DFT results

When Zr<sub>2</sub>NiSi (space group P2<sub>1</sub>/m, monoclinic) is calculated with r2SCAN, the highest phonon energy ħω_max is 44 meV. We ran r2SCAN on SmAuAl (space group Pnma, orthorhombic) and found that its highest phonon energy ħω_max is 35 meV.